Simulation summary

r2SCAN with HSE06 band edges run on CaYAuSe3 (space group P21/m), Se vacancy, site 2e at 0.68 0.25 0.47, in the growth that favours it most (remark: further charges may be stable) finished: defect formation energy of the +2 charge state for EF at the valence band edge = 1.42 eV, defect formation energy of the +1 charge state for EF at the valence band edge = 1.68 eV, defect formation energy of the 0 charge state for EF at the valence band edge = 1.26 eV
r2SCAN+rVV10 run on MgSiN2(010)–CuAu(101) interface finished: metal–substrate distance = 2.00 Å